Simulation summary

formula & space group & theory & result \\
\hline
rock-salt ZnTe & Fm-3m & LDA & unit cell volume 180.6 Å³; number of formula units Z 4 \\
BaIr & R-3m & PBEsol & unit cell volume (hexagonal axes, Z = 6) 425.4 Å³ \\
AlZn$_{2}$Nb & P4/mmm & r2SCAN & conventional cell volume (4 atoms) 60.08 Å³ \\
Pd2Cd5Ag & Cmmm & r2SCAN & volume of the unit cell 290.2 Å³; number of formula units Z 2 \\
Be$_{7}$Ag$_{2}$Te$_{8}$ & P$\bar{4}$m2 & r2SCAN+rVV10 & unit cell volume 385.4 Å³; number of formula units Z 1 \\
Pd$_{5}$Te$_{6}$ & C2/m & r2SCAN+rVV10 & unit cell volume (Z = 2) 511.9 Å³ \\
Dy3CoO6 & Cmc21 & r2SCAN+U & volume of the conventional unit cell (40 atoms) 527.2 Å³ \\
Cs2Cd2SnTe4 & C2/m & r2SCAN & volume of the conventional unit cell (18 atoms) 700.8 Å³ \\
ScYTl2Te3S & Pm & WC & unit-cell volume 237.9 Å³; number of formula units Z 1; volume per atom 29.74 Å³ \\
Ga$_{4}$SbBi$_{3}$ & R3m & PBEsol & unit cell volume (hexagonal axes) 741.4 Å³; number of atoms in the cell 24 \\
GaCo$_{2}$Ge$_{2}$ & P$\bar{3}$m1 & SCAN & unit cell volume (Z = 1) 66.30 Å³ \\
Lu$_{2}$O$_{3}$ & R$\bar{3}$c & MACE-MPA-0+D3(BJ) (machine-learned potential) & conventional cell volume (hexagonal axes) 400.2 Å³; number of atoms in the cell 30 \\
InKGe$_{2}$O$_{6}$ & C2/c & r2SCAN & cell volume 536.8 Å³; number of atoms in the cell 40 \\
spinel In$_{2}$MgSe$_{4}$ & - & r2SCAN+rVV10 & cell volume V 1438 Å³; number of formula units Z 8; volume per atom 25.68 Å³ \\
In$_{8}$NiLa$_{2}$ & P4/mmm & PBE & conventional cell volume (Z = 1) 279.1 Å³ \\
Cu$_{2}$Ba$_{2}$Si & R$\bar{3}$m & r2SCAN+rVV10 & unit cell volume (hexagonal axes, Z = 3) 425.4 Å³ \\
antifluorite Rb$_{2}$O & - & r2SCAN+rVV10 & volume of the conventional unit cell 299.6 Å³; number of formula units Z 4 \\
InCuAg$_{2}$ & Pmn2$_{1}$ & PBE+D3 & volume of the unit cell 136.6 Å³; number of atoms in the cell 8 \\
thortveitite-type Co$_{2}$P$_{2}$O$_{7}$ & - & PBEsol & cell volume V (Z = 2) 232.7 Å³; volume per atom 10.58 Å³ \\
Pd$_{3}$S$_{2}$ & R32 & TM & unit-cell volume (hexagonal axes) 252.9 Å³; number of atoms in the cell 15 \\
Cu$_{2}$BaAs$_{2}$ & I4/mmm & PBEsol & unit cell volume 197.5 Å³; number of atoms in the cell 10; volume per atom 19.75 Å³ \\
VKRb$_{3}$Cl$_{6}$ & R$\bar{3}$c & r2SCAN+U+rVV10 & volume of the unit cell (hexagonal axes, 66 atoms) 1929 Å³ \\
PbSrSSe & R3m & r2SCAN & volume of the unit cell (hexagonal axes, 12 atoms) 345.9 Å³ \\
BaGe$_{2}$Te$_{2}$ & P$\bar{3}$m1 & r2SCAN+rVV10 & conventional cell volume (5 atoms) 178.9 Å³ \\